First-principles data

r2SCAN+rVV10 gives KScGe<sub>2</sub>Cl<sub>8</sub> [P-1, triclinic] an electrons per atom (filled shells, K 3p) of 6.0, a band centre from the valence band top (filled shells, K 3p) of -11.81 eV, an electrons per atom (filled shells, Sc 3d) of 1.5, an electrons per atom (filled shells, Ge 4s) of 1.9, a band centre from the valence band top (filled shells, Ge 4s) of -5.10 eV and an electrons per atom (filled shells, Ge 4p) of 1.6.